Computed values

When CaHfO3 (R-3) is calculated with r²SCAN, the stabilization energy due to electron self-trapping is 0.40 eV, the electron polaron level depth (E_CBM − ε_pol) is 1.44 eV and the Hf-centered electron polaron level depth is 1.44 eV.